Calculated properties

Q: What does r2SCAN+U give for Rb<sub>2</sub>KUCl<sub>6</sub> [C2/m]?
A: The U–Cl nearest-neighbor distance is 2.77 Å, the K–Cl nearest-neighbor distance is 3.05 Å and the Rb–Cl nearest-neighbor distance is 3.29 Å.